Simulation summary

Ga<sub>2</sub>AgCuMn<sub>4</sub> in Pm by r2SCAN meta-GGA (remark: doubtful: the run may have ended in a false, metastable or unconverged electronic or spin state) => unit cell volume 101.0 Å³, number of atoms in the cell 8
Mo<sub>2</sub>Hf in I4/mmm by r2SCAN meta-GGA => cell volume V (Z = 2) 103.6 Å³
CdCl<sub>2</sub> in P-3m1 by PBE+D3(BJ) => unit cell volume (3 atoms) 74.71 Å³
Ga<sub>5</sub>IrZr<sub>3</sub> in P-62m by optB88-vdW => unit cell volume 160.0 Å³, number of formula units Z 1
TiKAsCl<sub>2</sub> in P-6m2 by DFT (PBE) => unit cell volume (5 atoms) 141.5 Å³
AgPtF<sub>6</sub> in R-3 by DFT-LDA => volume of the unit cell (hexagonal axes, 24 atoms) 297.4 Å³
CdPb<sub>3</sub>SeTe<sub>3</sub> in Pmmm by DFT (PBEsol) => cell volume V 244.4 Å³, number of atoms in the cell 8
AuSrSi<sub>3</sub> in I4mm by PBE0 => volume of the unit cell 193.3 Å³, number of atoms in the cell 10
tetragonal CsO<sub>2</sub> by PET-OMATPES (a learned potential that was trained on r2SCAN), at its own relaxed structure and not DFT's => volume of the conventional unit cell 139.4 Å³, number of atoms in the cell 6, volume per atom 23.23 Å³
Ga<sub>2</sub>RhRu<sub>2</sub>Mn in C2/m by SevenNet-l3i5 (machine-learned potential) (remark: not the ground state) => conventional cell volume (24 atoms) 331.5 Å³
Zn<sub>2</sub>AgTlAs<sub>2</sub>S<sub>6</sub> in I222 by r2SCAN meta-GGA => cell volume V (48 atoms) 1104 Å³
LiAs<sub>5</sub>O<sub>12</sub> in P2<sub>1</sub>/m by r2SCANh => unit cell volume (72 atoms) 776.2 Å³
ZnNdCsTe<sub>3</sub> in Cmcm by r2SCAN+rVV10 => volume of the unit cell (Z = 4) 889.7 Å³
Pd<sub>2</sub>CoFeAsP in I2<sub>1</sub>2<sub>1</sub>2<sub>1</sub> by r2SCAN meta-GGA => conventional cell volume 316.7 Å³, number of atoms in the cell 24, volume per atom 13.19 Å³
Ni<sub>3</sub>LiH<sub>4</sub> in Pm-3m by PET-OMAD-S (machine-learned potential) => unit-cell volume 48.76 Å³, number of atoms in the cell 8
AlCdSc<sub>2</sub> in Fm-3m by r2SCAN meta-GGA => volume of the conventional unit cell (16 atoms) 330.1 Å³
K2CaSb4O12 in R-3 by r2SCAN meta-GGA => volume of the unit cell (hexagonal axes) 819.7 Å³, number of atoms in the cell 57
AuRbBr<sub>4</sub> in C2/c by r2SCAN+rVV10 => unit cell volume (24 atoms) 781.9 Å³
CuSO4·3H2O in Cc by r2SCAN meta-GGA => cell volume V 528.0 Å³, number of formula units Z 4
La4YbSi3O13 in P63 by r2SCAN meta-GGA => cell volume V (Z = 2) 577.9 Å³
Ta<sub>4</sub>Cu<sub>3</sub>O<sub>12</sub> in Immm by HSE06 hybrid DFT => unit-cell volume (38 atoms) 434.3 Å³
NaGe3P3 in Pmc21 by r2SCAN+rVV10 => volume of the unit cell 311.8 Å³, number of formula units Z 2, volume per atom 22.27 Å³
La<sub>5</sub>As<sub>4</sub>P in Immm by r2SCAN+rVV10 => cell volume V 581.8 Å³, number of atoms in the cell 20, volume per atom 29.09 Å³
TiZr<sub>4</sub>Ca<sub>7</sub>O<sub>16</sub> in Cm by r2SCAN meta-GGA => unit cell volume 726.9 Å³, number of formula units Z 2